First-principles data

Formula; Space group; Method; Remark; Result
trigonal Pb2GeSi9; No. 156; rev-vdW-DF2; -; "unit cell volume 281.7 Å³; number of formula units Z 1"
monoclinic ZnMg5O6; No. 12; PET-MAD-S 1.6 (machine-learned potential); -; "unit cell volume (Z = 2) 224.3 Å³; volume per atom 9.344 Å³"
orthorhombic Al5Sb3Te3; No. 17; r²SCAN+rVV10; -; "unit cell volume 667.7 Å³; number of formula units Z 2; volume per atom 30.35 Å³"
Ba3NiO4; R-3c; r²SCAN; -; "unit cell volume (hexagonal axes) 884.8 Å³; number of formula units Z 6; volume per atom 18.43 Å³"
L12 Pd3Cr; -; rVV10; not the ground state; unit cell volume (Z = 1) 60.69 Å³
tetragonal MoCaF6; No. 132; r²SCAN+U; -; "unit cell volume 213.0 Å³; number of formula units Z 2"
triclinic AgCuGeS2Te; No. 1; MACE-MPA-0 (machine-learned potential); -; "unit cell volume 141.6 Å³; number of formula units Z 1"
monoclinic AgRhTi; No. 15; SG4; -; unit cell volume (Z = 4) 182.0 Å³
monoclinic BaI2O6; No. 15; r²SCAN; -; unit cell volume (Z = 4) 672.5 Å³
monoclinic SnHgCu2Se2STe; No. 8; r²SCAN; -; "unit cell volume 401.7 Å³; number of formula units Z 2"
C18H4F4N4O4; P-1; rVV10; -; "unit cell volume 369.6 Å³; number of atoms in the cell 34"
monoclinic Lu3Pb2Li3Te8; No. 10; r²SCAN+rVV10; -; "unit cell volume 477.1 Å³; number of formula units Z 1"
orthorhombic CuRuIrTi; No. 47; r²SCAN+D3(BJ); -; "unit cell volume 53.36 Å³; number of formula units Z 1; volume per atom 13.34 Å³"
tetragonal Ta2TiZrSi2; No. 107; r²SCAN; -; "unit cell volume 208.7 Å³; number of formula units Z 2"
spinel In2NiS4; -; GGA-PBEsol; -; "unit cell volume 1115 Å³; number of atoms in the cell 56"
orthorhombic BAl3P3Sb; No. 25; LDA; -; unit cell volume (Z = 1) 154.9 Å³
hexagonal Ga2PdRhTi2; No. 187; vdW-DF3-opt1; -; "unit cell volume 87.19 Å³; number of formula units Z 1"
orthorhombic SnMg4Se5; No. 71; r²SCAN; -; "unit cell volume (Z = 2) 441.7 Å³; volume per atom 22.08 Å³"
BiInSb2S6; R3m; r²SCAN+D3(BJ); -; "unit cell volume (hexagonal axes) 726.8 Å³; number of atoms in the cell 30"
hexagonal SiTe; No. 194; rev-vdW-DF2; -; "unit cell volume (Z = 2) 100.4 Å³; volume per atom 25.11 Å³"
cubic SnNiAgSc; No. 216; PET-OMat-S (machine-learned potential); -; "unit cell volume (Z = 4) 279.8 Å³; volume per atom 17.49 Å³"
rhombohedral Pt3Li2SN8; No. 166; PET-MAD-S 1.6 (machine-learned potential); -; unit cell volume (hexagonal axes, Z = 3) 451.0 Å³
monoclinic Ga2CdSe2Te2; No. 5; r²SCAN; -; unit cell volume (14 atoms) 412.5 Å³
CsRbZrF6; P3m1; GGA-PBE; -; unit cell volume (Z = 1) 178.5 Å³
orthorhombic NiPdCoFe; No. 47; GGA-PBEsol; -; "unit cell volume 47.05 Å³; number of formula units Z 1"
LiAlS2; R3m; SevenNet-l3i5 (machine-learned potential); -; unit cell volume (hexagonal axes, 12 atoms) 211.9 Å³
triclinic MoW2N3; No. 1; GGA-PBE; -; "unit cell volume (Z = 1) 61.80 Å³; volume per atom 10.30 Å³"
monoclinic Y2Ba2S5; No. 11; HSE06; -; "unit cell volume (18 atoms) 496.3 Å³; volume per atom 27.57 Å³"
tetragonal Cr2CsCl4F3; No. 141; r²SCAN+U+rVV10; -; unit cell volume (Z = 4) 818.0 Å³
cubic SnCdRh2; No. 225; GGA-PBEsol; -; "unit cell volume 256.8 Å³; number of formula units Z 4; volume per atom 16.05 Å³"
trigonal RuAgNaF6; No. 163; r²SCAN; -; "unit cell volume 262.6 Å³; number of atoms in the cell 18; volume per atom 14.59 Å³"
hexagonal Be; No. 194; SevenNet-l3i5 (machine-learned potential); -; unit cell volume (2 atoms) 15.89 Å³